First-principles data

Formula	Space group	Case	Functional	Remark	Result
CaCu3Sn4O12	Im-3	-	HSE06, on the structure from r2SCAN+U, of the electrons alone, at long wavelengths	-	index of refraction (n) 2.059; birefringence Δn 0.000
GaAuAg₆	P4/mmm	-	r²SCAN	-	ΔH_f -0.02 eV per atom
RuNa₃Cl₇	Cm	-	r2SCAN+rVV10	-	m_e* along a 3.1 m₀; effective mass of electrons along the crystallographic b axis 5.7 m₀
GaAu₂Ca	P6₃/mmc	-	r²SCAN	-	electronic density of states N(E_F) with SO coupling 0.37 per eV per atom
Ti₂CAs (112̄0)	R3̄m	t_film = 9.5 Å	HSE06	-	work function 4.27 eV
YZnAsO	R-3m	-	r²SCAN	-	mean atomic volume 17.4 Å³ per atom
TlLi₂PS₄	I4̄2m	-	r2SCAN shifted to the HSE06 gap	-	direct absorption onset at α = 1 μm⁻¹ 3.38 eV; calculated excess of the optical onset over the energy gap 0.47 eV; direct absorption onset at α = 10 μm⁻¹ 3.61 eV; α_dir(589 nm) 0.00 per μm; ideal solar cell efficiency η (thickness L = 0.5 μm, direct absorption) 1.8 %
CdHgSe₂	Pmn2₁	-	r2SCAN + SOC	The undoped crystal's own electrons and holes change the coefficient by 10 μV/K or more up to 10¹⁸ per cm³ at 300 K, up to 10¹⁹ at 600 K and up to 10²⁰ at 900 K, and the second set's often at heavier doping and lower temperature too. Those values, of which some even have their sign reversed, hang on the gap, and on giving electrons and holes the same relaxation time. r2SCAN usually makes a gap too narrow. HSE06 gives these bands a gap of 0.56 eV	undoped electrical conductivity over relaxation time along the c axis at 300 K 0.093 ×10¹⁸ per Ω m s; undoped electrical conductivity over relaxation time along the c axis at 600 K 0.62 ×10¹⁸ per Ω m s; undoped electrical conductivity over relaxation time along the c axis at 900 K 1.5 ×10¹⁸ per Ω m s